{"formula": "tetragonal Ir₄In₂CaGe₄", "sg": "I4̄2m", "xc": "r2SCAN+D3(BJ)", "volume of the conventional unit cell [Å³]": 412.0, "number of atoms in the cell": 22, "volume per atom [Å³]": 18.73}
{"formula": "rhombohedral TiBaO₃", "xc": "r²SCAN", "unit cell volume (hexagonal axes, 15 atoms) [Å³]": 194.9}
{"formula": "Tl2VCl3F", "sg": "Immm", "xc": "r2SCAN+U+rVV10", "unit cell volume [Å³]": 335.0, "number of atoms in the cell": 14}
{"formula": "orthorhombic Nb₆BaO₁₆", "sg": "Amm2", "xc": "MACE-MPA-0 (machine-learned potential)", "unit cell volume [Å³]": 636.4, "number of formula units Z": 2, "volume per atom [Å³]": 13.83}
{"formula": "hexagonal MnLuO₃", "sg": "P6₃cm", "xc": "revPBE+D3", "unit cell volume [Å³]": 359.1, "number of atoms in the cell": 30}
{"formula": "rhombohedral AcGe₃", "sg": "R3̄m", "xc": "r²SCAN", "unit cell volume (hexagonal axes) [Å³]": 853.9, "number of formula units Z": 9, "volume per atom [Å³]": 23.72}
{"formula": "orthorhombic PdPt", "sg": "Pmmn", "xc": "LDA", "unit-cell volume (4 atoms) [Å³]": 57.63}
{"formula": "InAlPSb", "sg": "R3m", "xc": "PBE+D3(BJ)", "volume of the unit cell (hexagonal axes) [Å³]": 325.8, "number of formula units Z": 3}